First-principles data

Calculations on TaBeB (space group P4$_2$mc, tetragonal) with r2SCAN yield a shear strain at the peak stress of 25 % and an ideal shear strength of the (001) planes along a of 45.5 GPa.